formula & space group & functional & D$_{calc}$ [g/cm^3] & energy above the lowest-energy combination of other phases [meV/atom] & cohesive energy per atom [eV/atom] & electronic DOS g(E$_{F}$) [per eV per atom] \\
\hline
Heusler Ni$_{2}$ZrAl & - & DFT (r2SCAN) & 6.95 & -9 & 5.25 & 0.78 \\
Li$_{2}$PdAu & P4/mmm & DFT (r2SCAN) & 9.33 & -11 & 3.16 & 0.25 \\